NiCuAl2 (space group R3m) / DFT-LDA / V/N: 12.6 A^3/atom
ordered Ga$_{0.5}$Al$_{0.5}$As$_{0.5}$Sb$_{0.5}$ (space group R3m), under 3 GPa / PBE0@PBE / calculated min. direct gap: 1.700 eV
Cu (space group Fm-3m) / r2SCAN meta-GGA / mean density of states in a window of roughly ±0.2 eV centred on E$_{F}$: 0.281 states/eV per atom / avg. Fermi velocity v$_{F}$: 11.57 10⁵ m/s
scandium oxysulphide (space group P-3m1) / r2SCAN meta-GGA / formation energy from the elements: -3.34 eV/atom [measured: Sc2O2S (hexagonal, P63/mmc): formation enthalpy = -1828 kJ/mol, or -3.789 eV/atom (298 K)]